Calculated properties

With DFT (r2SCAN), we obtain for Mg4PdSn (C2/c) a ρ × λ (worst axis) of 25.8 ×10⁻¹⁶ Ω m². Calculations on Sc2AgGa3 (Pmm2) with DFT (r2SCAN) yield a ρ × λ (worst axis) of 22.7 ×10⁻¹⁶ Ω m² and a charge-current spin polarization Pj of -5 %. Calculations on Y3Mg3CuZnAl (P-6) with DFT (r2SCAN) yield a ρ × λ (worst axis) of 59.7 ×10⁻¹⁶ Ω m². Calculations on HfTiPdCu (P4mm) with DFT (r2SCAN) yield a ρ × λ (worst axis) of 14.3 ×10⁻¹⁶ Ω m². Calculations on Ag6ZnGa8 (R-3) with DFT (r2SCAN) yield a ρ × λ (worst axis) of 18.7 ×10⁻¹⁶ Ω m². With DFT (r2SCAN), we obtain for SrNiAs (P-6m2) a ρ × λ (worst axis) of 67.6 ×10⁻¹⁶ Ω m². Calculations on Nb2CoIr5 (Amm2) with DFT (r2SCAN) yield a ρ × λ (worst axis) of 26.6 ×10⁻¹⁶ Ω m². Calculations on Hf4CuAlN2 (P-6m2) with DFT (r2SCAN) yield a ρ × λ (worst axis) of 58.5 ×10⁻¹⁶ Ω m². Calculations on HfZr8 (P6/mmm) with DFT (r2SCAN) yield a ρ × λ (worst axis) of 14.9 ×10⁻¹⁶ Ω m². With DFT (r2SCAN), we obtain for Ag2CuS2 (Immm) a ρ × λ (worst axis) of 94.2 ×10⁻¹⁶ Ω m². With DFT (r2SCAN), we obtain for Sc2PtZn3 (Fmmm) a ρ × λ (worst axis) of 25.1 ×10⁻¹⁶ Ω m². With DFT (r2SCAN), we obtain for Zr2Fe (C2/m) a ρ × λ (worst axis) of 38.1 ×10⁻¹⁶ Ω m².